{"formula": "ZnSnAsP", "sg": "Cc", "xc": "r²SCAN", "volume of the unit cell (Z = 4) [Å³]": 382.2}
{"formula": "La3SiC2O9F3", "sg": "Amm2", "xc": "r²SCAN", "volume of the unit cell [Å³]": 468.3, "number of atoms in the cell": 36}
{"formula": "Cr2S3", "sg": "R-3", "xc": "PET-OMat-S (machine-learned potential)", "volume of the unit cell (hexagonal axes) [Å³]": 511.5, "number of formula units Z": 6, "volume per atom [Å³]": 17.05}
{"formula": "CoIrP", "sg": "F-43m", "xc": "r²SCAN", "volume of the unit cell [Å³]": 153.1, "number of atoms in the cell": 12}
{"formula": "BaMgPt2Al", "sg": "I-4m2", "xc": "r²SCAN", "volume of the unit cell (10 atoms) [Å³]": 217.4}
{"formula": "TaNb3C2N2", "sg": "P3m1", "xc": "GGA-PBEsol", "volume of the unit cell (8 atoms) [Å³]": 87.71, "volume per atom [Å³]": 10.96}
{"formula": "Li2SrP2", "sg": "I4/mmm", "xc": "LAK", "volume of the unit cell (10 atoms) [Å³]": 187.1}
{"formula": "IrCoRhAl4", "sg": "Amm2", "xc": "GGA-PBEsol", "volume of the unit cell [Å³]": 196.6, "number of atoms in the cell": 14, "volume per atom [Å³]": 14.04}
{"formula": "MgCuInTe3", "sg": "Cm", "xc": "r²SCAN", "volume of the unit cell [Å³]": 377.7, "number of atoms in the cell": 12}
{"formula": "ScZr4B4C3", "sg": "P-3m1", "xc": "GGA-PBEsol", "volume of the unit cell (12 atoms) [Å³]": 136.8, "volume per atom [Å³]": 11.40}
{"formula": "SnGeO4", "sg": "Cm", "xc": "optPBE-vdW", "volume of the unit cell [Å³]": 310.5, "number of formula units Z": 4}
{"formula": "AlAs", "xc": "LDA", "volume of the unit cell (Z = 4) [Å³]": 179.1}
{"formula": "stannite-type Cu2ZnGeSe4", "xc": "r2SCANh", "volume of the unit cell (16 atoms) [Å³]": 347.5, "volume per atom [Å³]": 21.72}
{"formula": "AlInSbBi", "sg": "Pmm2", "xc": "optB88-vdW", "volume of the unit cell (4 atoms) [Å³]": 120.3, "volume per atom [Å³]": 30.08}
{"formula": "CsErO2", "sg": "R-3m", "xc": "GGA-PBEsol", "volume of the unit cell (hexagonal axes) [Å³]": 212.9, "number of atoms in the cell": 12, "volume per atom [Å³]": 17.74}
{"formula": "LiCu6Zn3", "sg": "P21/m", "xc": "r²SCAN", "volume of the unit cell (Z = 2) [Å³]": 243.2}